DFT results

| Crystal | Symmetry | System | Theory | Remark | Substitution energy E$_{sub}$ [eV] |
|---|---|---|---|---|---|
| MgCrO4 | C2/m | N substituting for O (site 3 of 5), 1 in 32 | PBEsol | - | 4.8 |
| As2 S1 Se2 | C2/m, monoclinic | Sb on the As site (Sb$_{As}$) (6-fold site), 1 in every 12 substituted | optB88-vdW | doubtful: it includes the strain energy of another functional's geometry | -0.3 |
| AgInHfS4 | Imma | Pb substituting for In, 1 in 4 | vdW-DF2 | - | 0.6 |
| Ba1 Cu1 Sb1 Se3 | P$\bar{1}$, triclinic | Sn on the Sb site (Sn$_{Sb}$), 1 in every 6 substituted | PBEsol | - | -0.2 |